Simulation summary

Q: What does G0W0 from r2SCAN give for distorted infinite-layer CaFeO₂ (start: r²SCAN)?
A: The r2SCAN+G0W0 band gap is 2.17 eV, the minimum direct quasiparticle gap within a single spin channel (G_0W_0, r²SCAN starting point) is 2.28 eV, the exchange splitting of the conduction band minimum from G0W0 on top of r2SCAN is 0.00 eV and the energy separation between the spin-up and spin-down valence band maxima in single-shot GW starting from r2SCAN is 0.00 eV.